Computed values

Q: What does r2SCAN give for In$_{3}$GaN$_{4}$ (space group Cm, no. 8)?
A: The elastic constant C$_{44}$ is 62.5 GPa, the elastic constant C$_{55}$ is 72.3 GPa, the elastic constant C$_{66}$ is 58.5 GPa, the elastic constant C$_{15}$ is 14.7 GPa, the elastic constant C$_{25}$ is -7.6 GPa and the elastic constant C$_{35}$ is -5.4 GPa.

Q: What does r2SCAN give for Y2Pt3 (space group C2/m)?
A: The elastic constant C$_{11}$ is 163 GPa, the elastic constant C$_{12}$ is 113 GPa, the elastic constant C$_{13}$ is 83.4 GPa, the elastic constant C$_{22}$ is 195 GPa, the elastic constant C$_{23}$ is 118 GPa and the elastic constant C$_{33}$ is 218 GPa.

Task: estimate the r2SCAN result for ScAgGe2 (space group P4/mmm).
Answer: elastic constant C$_{11}$ 112 GPa, elastic constant C$_{12}$ 91.1 GPa, elastic constant C$_{13}$ 67.1 GPa, elastic constant C$_{33}$ 155 GPa, elastic constant C$_{44}$ 22.6 GPa and elastic constant C$_{66}$ 37.7 GPa

Q: What does r2SCAN give for ErNi4As2 (space group P42/mnm)?
A: The elastic constant C$_{11}$ is 226 GPa, the elastic constant C$_{12}$ is 124 GPa, the elastic constant C$_{13}$ is 130 GPa, the elastic constant C$_{33}$ is 267 GPa, the elastic constant C$_{44}$ is 81.1 GPa and the elastic constant C$_{66}$ is 80.7 GPa.

Q: What does r2SCAN give for Y$_{2}$Pt$_{4}$AgAl$_{3}$ (space group P-4m2, no. 115)?
A: The elastic constant C$_{11}$ is 160 GPa, the elastic constant C$_{12}$ is 129 GPa, the elastic constant C$_{13}$ is 117 GPa, the elastic constant C$_{33}$ is 169 GPa, the elastic constant C$_{44}$ is 33.3 GPa and the elastic constant C$_{66}$ is 71.6 GPa.

Q: What does r2SCAN give for HfRuIrIn (space group F-43m, no. 216)?
A: The elastic constant C$_{11}$ is 341 GPa, the elastic constant C$_{12}$ is 152 GPa and the elastic constant C$_{44}$ is 125 GPa.

Task: estimate the r2SCAN+U result for CaV4O8 (space group C2/m).
Answer: elastic constant C$_{11}$ 233 GPa, elastic constant C$_{12}$ 79.5 GPa, elastic constant C$_{13}$ 34.6 GPa, elastic constant C$_{22}$ 204 GPa, elastic constant C$_{23}$ 34.4 GPa and elastic constant C$_{33}$ 116 GPa

Q: What does r2SCAN give for Zr6AgBi (space group Fmmm)?
A: The elastic constant C$_{11}$ is 137 GPa, the elastic constant C$_{12}$ is 82.3 GPa, the elastic constant C$_{13}$ is 67.8 GPa, the elastic constant C$_{22}$ is 127 GPa, the elastic constant C$_{23}$ is 93.6 GPa and the elastic constant C$_{33}$ is 123 GPa.